First-principles data

Q: What does r2SCAN give for trigonal barium yttrium plutonium oxide BaYPuO6 (No. 163)?
A: The magnetic moment is 1.00 μB/formula unit.

Q: What does RPBE+U give for orthorhombic tantalum zirconium titanium oxide Ta2ZrTiO8 (No. 25) (remark: another spin order may be lower)?
A: The net magnetic moment is 0.99 μB/formula unit.

Q: What does r²SCAN+rVV10 give for monoclinic Li3(TeO3)(OH) (No. 11)?
A: The net magnetic moment per f.u. is 0.00 μ_B.

Task: estimate the BLYP result for Sr2CoBiO6 (I4/m) (remark: other calculations of this phase find no net moment).
Answer: total spin moment 1.43 μB per formula unit

Q: What does r²SCAN+rVV10 give for monoclinic chromium manganese oxide Cr3MnO8 (No. 8) (remark: another spin order may be lower)?
A: The total magnetic moment per formula unit is 9.0 μB.

Q: What does r2SCAN give for Sc5Si2Sb2 (Cmce)?
A: The magnetic moment is 0.00 μB per formula unit.

Q: What does r²SCAN-L give for K2HfRuO6 (Fm-3m) (remark: another spin order may be lower)?
A: The net moment per formula unit is 1.84 μB.

Q: What does r2SCAN give for Zn2ZrTiN4 (Pm)?
A: The net magnetic moment is 0.00 μB/formula unit.

Task: estimate the HSE06 result for triclinic strontium calcium iridium oxide SrCa5Ir2O12 (No. 1) (remark: another spin order may be lower).
Answer: net moment per formula unit 6.0 μB

Q: What does r²SCAN+rVV10 give for triclinic palladium platinum thorium selenide PdPt3Th2Se8 (No. 2)?
A: The total spin moment is 0.00 μB/formula unit.

Task: estimate the LDA result for trigonal rubidium lithium manganese hydride Rb2LiMnH6 (No. 164).
Answer: total magnetic moment 2.0 μB per formula unit

Q: What does r²SCAN+rVV10 give for TiGe2TeF6 (P1)?
A: The total spin moment is 0.00 μB/formula unit.

Task: estimate the r²SCAN+rVV10 result for Rh2Co8Ni (C2/m) (remark: another spin order may be lower).
Answer: total magnetic moment 17.75 μB per formula unit

Q: What does r²SCAN+rVV10 give for monoclinic rubidium cerium uranium sulfide Rb2CeUS4 (No. 10)?
A: The total magnetic moment per formula unit is 4.0 μB.

Q: What does PBE give for monoclinic intermetallic Fe3Ni2 (No. 12)?
A: The net moment per formula unit is 8.92 μB.

Q: What does r2SCAN give for trigonal W2CrSi2C5 (No. 156) (remark: another spin order may be lower)?
A: The total magnetic moment is 1.66 μB/formula unit.